| Crystal | Symmetry | Method | Remark | Theoretical E_gap [eV] |
|---|---|---|---|---|
| LaGd2SnO | P4/mmm | r²SCAN | not the ground state | 0.0 |